DFT results

MACE-MPA-0 (machine-learned potential) gives InNi₂Ag (space group P4/mmm, tetragonal) a unit cell volume (4 atoms) of 59.12 Å³ and a volume per atom of 14.78 Å³.